Simulation summary

| compound | symmetry | method | remark | result |
|---|---|---|---|---|
| GaGeY | P3m1, No. 156 | DFT (r2SCAN) | - | energy above hull 5 meV/atom; cohesive energy 4.34 eV/atom; states at Fermi level 0.13 per eV per atom; unenhanced Sommerfeld coefficient 0.93 mJ/(mol K²); density 6.09 g/cm³ |
| PrRe$_{4}$Si$_{2}$ | Cmmm, No. 65 | DFT (r2SCAN) | 4f levels left out | energy above hull 10 meV/atom; states at Fermi level 0.61 per eV per atom; unenhanced Sommerfeld coefficient 10.15 mJ/(mol K²); density 12.97 g/cm³; formation energy with spin-orbit coupling -0.446 eV/atom |
| As$_{2}$Ca | Cmcm, No. 63 | DFT (r2SCAN) | - | energy above hull 81 meV/atom; cohesive energy 3.41 eV/atom; states at Fermi level 0.19 per eV per atom; unenhanced Sommerfeld coefficient 1.32 mJ/(mol K²); density 4.69 g/cm³ |
| Al$_{3}$Cu$_{2}$Ni | P4/mmm, No. 123 | DFT (r2SCAN) | - | energy above hull 38 meV/atom; cohesive energy 4.25 eV/atom; states at Fermi level 0.20 per eV per atom; unenhanced Sommerfeld coefficient 2.82 mJ/(mol K²); density 5.92 g/cm³ |
| Zr2CoZn16 | R3m | DFT (r2SCAN) | - | energy above hull 39 meV/atom; cohesive energy 2.26 eV/atom; states at Fermi level 0.23 per eV per atom; unenhanced Sommerfeld coefficient 10.1 mJ/(mol K²); density 7.74 g/cm³ |
| Ag$_{2}$Ge$_{4}$La$_{3}$Rh$_{2}$ | Immm, No. 71 | DFT (r2SCAN) | - | energy above hull 36 meV/atom; cohesive energy 4.79 eV/atom; states at Fermi level 0.59 per eV per atom; unenhanced Sommerfeld coefficient 15.3 mJ/(mol K²); density 7.91 g/cm³ |
| Ni$_{4}$Sc$_{2}$Zr$_{3}$ | P2$_{1}$/c, No. 14 | DFT (r2SCAN) | - | energy above hull 80 meV/atom; cohesive energy 5.20 eV/atom; states at Fermi level 0.81 per eV per atom; unenhanced Sommerfeld coefficient 17.19 mJ/(mol K²); density 6.31 g/cm³ |
| Ag$_{2}$Mg$_{3}$Zn$_{4}$ | C2/m, No. 12 | DFT (r2SCAN) | - | energy above hull 89 meV/atom; cohesive energy 1.95 eV/atom; states at Fermi level 0.22 per eV per atom; unenhanced Sommerfeld coefficient 4.59 mJ/(mol K²); density 5.91 g/cm³ |
| Al$_{3}$Pt$_{4}$SnY$_{2}$ | P$\bar{4}$m2, No. 115 | DFT (r2SCAN) | - | energy above hull 69 meV/atom; cohesive energy 5.62 eV/atom; states at Fermi level 0.43 per eV per atom; unenhanced Sommerfeld coefficient 10.2 mJ/(mol K²); density 10.15 g/cm³; formation energy with spin-orbit coupling -1.106 eV/atom |
| Sc2ZrZn3 | P4/mmm | DFT (r2SCAN) | - | energy above hull 7 meV/atom; cohesive energy 3.40 eV/atom; states at Fermi level 0.64 per eV per atom; unenhanced Sommerfeld coefficient 9.12 mJ/(mol K²); density 5.67 g/cm³ |
| NdRe$_{2}$ Laves phase | - | DFT (r2SCAN) | 4f levels left out | energy above hull 21 meV/atom; states at Fermi level 0.75 per eV per atom; unenhanced Sommerfeld coefficient 5.31 mJ/(mol K²); density 14.72 g/cm³; formation energy with spin-orbit coupling -0.003 eV/atom |
| Ca2Ag3Ge2 | C2/m | DFT (r2SCAN) | - | energy above hull 106 meV/atom; cohesive energy 3.28 eV/atom; states at Fermi level 0.27 per eV per atom; unenhanced Sommerfeld coefficient 4.41 mJ/(mol K²); density 6.15 g/cm³ |